{"compound": "Ca₂Ir₄PtB₄", "space_group": "#69", "method": "r2SCAN", "principal EFG component Vzz at the Ca site [×10²¹ V/m²]": -2.98, "(Vxx − Vyy)/Vzz at the Ca site": 0.72, "magnitude of CQ(Ca) [MHz]": 2.94, "highest ν_NQR(Ca) [MHz]": 0.596, "principal EFG component Vzz at the B site [×10²¹ V/m²]": 0.84, "(Vxx − Vyy)/Vzz at the B site": 0.42}